Compound	Space group	System	experiment	Theory	Remark	Result
Hf8AgZn3	P4/mmm	-	-	DFT (r2SCAN)	-	bare intraband plasma frequency ħω_p 3.43 eV; lowest bare plasma energy over all polarisations 1.95 eV; lowest bulk plasmon energy 15.73 eV; percentage of solar radiation absorbed by an opaque slab 46 %; VLT (10 nm film) 21 %; bandwidth of hyperbolic dispersion 0.00 eV
TeSe	P1	absolute temperature 600 K	-	r2SCAN+rVV10	-	lattice thermal conductivity along the a axis within a single 100 nm grain 0.58 W m⁻¹ K⁻¹; κL along b in a single 100 nm grain 0.51 W m⁻¹ K⁻¹; c-axis κph within one 100 nm crystallite 1.1 W m⁻¹ K⁻¹
Y₆Pd₅Zn	Cmmm	-	-	DFT (r2SCAN)	-	mean atoms-in-molecules (AIM) basin volume for Y 15.8 Å3; mean atoms-in-molecules (AIM) basin volume for Pd 28.0 Å3; mean atoms-in-molecules (AIM) basin volume for Zn 24.1 Å3
KVO₂(SO₄)·3H₂O	P2₁	-	-	DFT (r2SCAN)	-	formation energy relative to the convex hull 3 meV/atom; cohesive energy 4.23 eV per atom; crystallographic density Dx 2.41 g/cm3
MgMnAs₂O₇	P2₁/c	-	-	hybrid DFT (HSE06)	-	magnitude of the largest Mn magnetic moment within atomic spheres 4.22 μB
NiRuIr2	Pmmm	-	-	DFT (r2SCAN)	-	electric field gradient Vzz at Ni 2.68 ×10²¹ V/m²; ηQ(Ni) 0.71; Ni quadrupolar coupling magnitude 10.5 MHz; highest nuclear quadrupole resonance frequency of nickel 5.68 MHz
Sr₂ZnTeO₆	C2/m	holes	-	r2SCAN with spin–orbit coupling	-	highest power factor normalised by the relaxation time at 300 K 27 ×10¹⁰ W/(m K² s); highest power factor normalised by the relaxation time at 600 K 47 ×10¹⁰ W/(m K² s); highest power factor normalised by the relaxation time at 900 K 51 ×10¹⁰ W/(m K² s)
SnHg₃S₄ (100) surface	I4̄2m	thickness t = 15.0 Å	-	optB88-vdW	-	surface electron affinity (EA) 4.2 eV
ZrMoO4	I41/amd	-	-	r2SCAN+U	-	bulk modulus B0 271 GPa
LiBiCoF₆	P3̄1c	-	-	r2SCAN+U shifted to the HSE06 gap	-	static refractive index n(0) 1.64; electronic part of the relative permittivity (εel) 2.67; refractive index n (λ = 589 nm) 1.66; Δn(λ → ∞) 0.006; birefringence at 589 nm 0.007; Abbe no. 43
MgYZn4	Immm	-	-	hybrid DFT (HSE06)	-	enthalpy of formation -0.2 eV per atom
Y2Ni3AlSi4	P-4m2	-	-	DFT (r2SCAN)	-	interband contribution to ε2 at 0.5 eV 51; interband contribution to ε2 at 0.75 eV 28; interband contribution to ε2 at 1 eV 21; interband contribution to ε2 at 1.25 eV 13; interband contribution to ε2 at 1.5 eV 14; interband contribution to ε2 at 2 eV 17
Sr2CmOsO6	P21/c	-	-	hybrid DFT (HSE06)	-	calculated smallest direct band-gap energy Eg,dir 2.47 eV
cubic Ag2O	Pn-3m	-	density = 7.14 g/cm³ (298 K)	DFT (r2SCAN)	elastically unstable	crystallographic density Dx 7.15 g/cm3
CaCoGa₄ (001) surface	Pmma	thickness t = 6.8 Å	-	DFT (r2SCAN)	-	average DOS within approximately ±0.2 eV of the Fermi level 0.824 states/eV per atom
wurtzite-stannite Cu₂CdSiSe₄	-	[010] axis strained uniaxially by +3%	-	hybrid DFT (HSE06)	-	volume 23 Å³ per atom
Co₃S₄	C2/m	-	-	hybrid DFT (HSE06)	-	calculated bandgap 0.0 eV
C₄H₅NO₄S	P1̄	+4.5% (001) biaxial strain	-	HSE06+D3	-	calculated minimum direct energy gap 5.062 eV
SrY4S6	Cmcm	-	-	DFT (r2SCAN)	-	Y–S nearest-neighbor distance 2.66 Å; Sr–S nearest-neighbor distance 2.92 Å
Ba₃W₂O₉ (011̄2) grown on CaS (100)	-	-	-	r2SCAN+rVV10 with HSE06 band edges	-	VBO (Ba₃W₂O₉ − CaS) -2.17 eV; CBO (Ba₃W₂O₉ − CaS) -0.64 eV
CoPd₄Ga₅	P4/mmm	at the lattice parameters of CoPd₄Al₅	-	MS-B86bl	-	magnetic moment per atom 0.1 μB per atom
C4H7I2NS2	Cc	+1.6% uniaxial strain along [010]	-	DFT (r2SCAN)	-	lowest ω_opt(Γ) (< 0 if imaginary) 24.18 cm^-1; mean high-frequency relative permittivity 3.572; n∞ (orientational average) 1.890
La₈GeAs₃Te₄	R3̄m	-	-	r2SCAN+rVV10	-	lanthanum 5d density of states at the Fermi energy per eV per lanthanum atom 0.63; lanthanum 4f density of states at the Fermi energy per eV per lanthanum atom 0.088; germanium 4s density of states at the Fermi energy per eV per germanium atom 0.002; germanium 4p density of states at the Fermi energy per eV per germanium atom 0.12; arsenic 4s density of states at the Fermi energy per eV per arsenic atom 0.002; arsenic 4p density of states at the Fermi energy per eV per arsenic atom 0.062
Rh2Al2Bi	P21/m	-	-	r2SCAN+rVV10	-	crystallographic density Dx 8.93 g/cm3; energy above the lowest-energy combination of other phases 37 meV/atom; cohesive energy 5.22 eV per atom; N(EF) 0.25 per eV per atom